DFT results

PtHg₂ (P4/mmm) by r2SCAN -> distance to the convex hull 19 meV/atom, crystal binding energy relative to isolated atoms 2.31 eV/atom, electronic density of states at the Fermi level N(EF) 0.30 per eV per atom, bare Sommerfeld coefficient 2.13 mJ/(mol K²), ρ 14.77 g/cm³, formation enthalpy with spin-orbit coupling -0.122 eV/atom; vs expt.: density 15.6 g/cm³ (PtHg2 type, tetragonal, calculated from lattice parameters), formation enthalpy -5.5 kcal/mol, or -0.0795 eV/atom
MoAl₅ (R3̄c) by PBEsol+DMFT -> linear specific heat coefficient γ 4.032 mJ/(mol K²)
Nb₅Rh₄Ir (P4/mmm) by r2SCAN -> distance to the convex hull 37 meV/atom, crystal binding energy relative to isolated atoms 6.59 eV/atom, electronic density of states at the Fermi level N(EF) 0.80 per eV per atom, bare Sommerfeld coefficient 18.7 mJ/(mol K²), ρ 11.32 g/cm³, formation enthalpy with spin-orbit coupling -0.479 eV/atom
Ca₄La₄IrRu (I4/mmm) by PBEsol+DMFT -> linear specific heat coefficient γ 18.65 mJ/(mol K²)
La₂YCu₆ (P6/mmm) by r2SCAN -> distance to the convex hull 15 meV/atom, crystal binding energy relative to isolated atoms 4.12 eV/atom, electronic density of states at the Fermi level N(EF) 0.62 per eV per atom, bare Sommerfeld coefficient 13.14 mJ/(mol K²), ρ 6.98 g/cm³
SrTiGeO₅ (P2₁/c) by r2SCAN -> constant-volume heat capacity at 50 K 21.6 J/(mol K), constant-volume heat capacity at 100 K 61.6 J/(mol K), constant-volume heat capacity at 200 K 119.2 J/(mol K), constant-volume heat capacity at 298 K 150.4 J/(mol K), constant-volume heat capacity at 600 K 183.2 J/(mol K), constant-volume heat capacity at 1000 K 193.6 J/(mol K)
mercury(II) selenide (HgSe) (P6₃/m) by r2SCAN+rVV10 -> distance to the convex hull 121 meV/atom, crystal binding energy relative to isolated atoms 1.86 eV/atom, electronic density of states at the Fermi level N(EF) 0.008 per eV per atom, bare Sommerfeld coefficient 0.038 mJ/(mol K²), ρ 6.71 g/cm³, formation enthalpy with spin-orbit coupling -0.145 eV/atom; vs expt.: HgSe (F-43m): cohesive energy 1.82 eV per atom (298 K), density 8.25 g/cm³ (300 K); HgSe (sphalerite, F-43m): formation enthalpy -59.413 kJ/mol (298 K)
K₂CdAu₄S₄ (Ibam) by r2SCAN -> constant-volume heat capacity at 50 K 131 J/(mol K), constant-volume heat capacity at 100 K 189 J/(mol K), constant-volume heat capacity at 200 K 241 J/(mol K), constant-volume heat capacity at 298 K 257 J/(mol K), constant-volume heat capacity at 600 K 270 J/(mol K), constant-volume heat capacity at 1000 K 273 J/(mol K)
Ta₂Cr₄Ge₃C₃ (C2/c) by r2SCAN -> distance to the convex hull 52 meV/atom, crystal binding energy relative to isolated atoms 5.56 eV/atom, electronic density of states at the Fermi level N(EF) 0.55 per eV per atom, bare Sommerfeld coefficient 15.7 mJ/(mol K²), ρ 9.23 g/cm³, formation enthalpy with spin-orbit coupling -0.195 eV/atom
RePdO₄ (P2₁/c) by PBEsol+DMFT -> linear specific heat coefficient γ 6.966 mJ/(mol K²)
Rb₂AgNiF₆ (Fm3̄m) by PBEsol+DMFT -> linear specific heat coefficient γ 45.90 mJ/(mol K²)
TiWSn₂ (P3̄m1) by PET-OMat, harmonic, at constant volume, on a structure that the potential relaxed and DFT didn't -> lattice specific heat Cv at 298 K (harmonic phonons, ML potential) 94.8 J/(mol K)
V₂Co₃Pt (C2) by PBEsol+DMFT -> linear specific heat coefficient γ 35.328 mJ/(mol K²)
Y₁₂Cu₆In (Im3̄) by r2SCAN -> distance to the convex hull 0.0 meV/atom, crystal binding energy relative to isolated atoms 4.20 eV/atom, electronic density of states at the Fermi level N(EF) 0.43 per eV per atom, bare Sommerfeld coefficient 19.2 mJ/(mol K²), ρ 5.37 g/cm³
Sc3NiC4 (Immm) by PBEsol+DMFT at 600 K with a fixed double counting, paramagnetic -> DMFT gap in the paramagnetic phase 0.0 eV, correlation-induced mass enhancement calculated with DMFT 1.08, Sommerfeld coefficient γ per formula unit from DMFT 5.3 mJ/(mol K²), largest equal-time local moment along one axis in DMFT 1.09 Bohr magnetons, maximum persistent local moment μ_loc (one Cartesian component, paramagnetic DMFT) 0.05 Bohr magnetons; vs expt.: band gap 0 eV (a metal, no gap), Sommerfeld coefficient 7.704 mJ/(mol K²) (specific heat)
AuPd (P-6m2) by r2SCAN -> S_298.15 85.72 J/(mol K)